Pt9Ni2Mn (#123) by r2SCAN -> cohesive energy per atom with spin-orbit coupling (SOC) 5.10 eV atom⁻¹
WO3 (#14) by r2SCAN -> cohesive energy per atom with spin-orbit coupling (SOC) 6.33 eV atom⁻¹; vs measured: WO3 (triclinic, P-1): cohesive energy 6.3084 eV per atom (0 K)
ordered Ta0.5Nb0.5ON (#12) by r2SCAN -> cohesive energy per atom with spin-orbit coupling (SOC) 6.90 eV atom⁻¹